Computed values

- AgTaS₃ [Cmcm], point defect Pm_Ag: HSE06 (remark: further charges may be stable; 4f levels left out) trap level Et − Ev (1+/2+) 0.28 eV, trap depth Ec − Et (1+/2+) 0.11 eV, trap level Et − Ev (0/1+) 0.36 eV, trap depth Ec − Et (0/1+) 0.03 eV
- BaCu2SnS4 [P3121], interstitial H: r2SCAN with HSE06 band edges trap level Et − Ev (1-/1+) 0.98 eV, trap depth Ec − Et (1-/1+) 0.62 eV